First-principles data

Q: What does r2SCAN+rVV10 give for Cs2TeF6 (space group Fm-3m, cubic)?
A: The D_calc is 4.42 g cm⁻³, the energy relative to competing phases is 70 meV per atom and the cohesive energy Ec is 3.68 eV atom⁻¹.

Task: estimate the r2SCAN+U result for dicalcium ferrite (space group C2, monoclinic).
Answer: D_calc 3.72 g cm⁻³
In the lab, Ca2Fe2O5 (Pnma) shows a density of 4.02 g/cm³ (single crystal, X-ray density, X-ray diffraction).